When a (10-10)-oriented surface of BiInO2 (space group P63/mmc) is calculated with r2SCAN+rVV10, the surface energy is 0.90 J m⁻².
When a (130)-oriented surface of CaNiIn2 (space group Cmcm) (spin-restricted) is calculated with r2SCAN meta-GGA, the surface energy is 0.86 J m⁻².
We ran r2SCAN+rVV10 on a (100)-oriented surface of Ruddlesden-Popper Ca4Ti3O10 and found that its surface energy is 1.25 J m⁻².
When a (100)-oriented surface of NiCu2Si (space group I-4m2) (5.4 Å thin film) is calculated with MACE-MPA-0 (machine-learned potential), the surface energy is 1.58 J m⁻².